crystal & symmetry & functional & electrons per atom (filled shells, Ti 3d) & band centre from the Fermi level (filled shells, Ti 3d) [eV] & electrons per atom (filled shells, Ta 5d) & band centre from the Fermi level (filled shells, Ta 5d) [eV] & electrons per atom (filled shells, Nb 4d) & band centre from the Fermi level (filled shells, Nb 4d) [eV] \\
\hline
Ti$_2$Ta$_2$Nb$_5$ & P-1 & DFT (r2SCAN) & 2.8 & -1.18 & 4.0 & -1.73 & 4.4 & -1.65 \\